Computed values

ordered Sn0.2Ge0.8S0.4Se0.6 (space group R3m, #160) by GGA-PBEsol → conventional cell volume (hexagonal axes) 652.1 Å³, number of atoms in the cell 30
C28H18N4O4S4 (space group P-1) by r²SCAN+rVV10 → unit cell volume 618.9 Å³, number of atoms in the cell 58
NaCd2 (space group P6/mmm) by r²SCAN → unit cell volume 71.22 Å³, number of atoms in the cell 3
N2S3O2 (space group C2/c, #15) by r²SCAN+D3(BJ) → volume of the unit cell 473.2 Å³, number of formula units Z 4